Task: estimate the VASP (PBEsol with hybrid band edges) result for ZnTe, doped with 10^16.9 cm⁻³ Cu, grown at 600 °C with anion share 0.93 (remark: in holes, at the solubility limit).
Answer: log₁₀(doping limit/cm⁻³) 18.22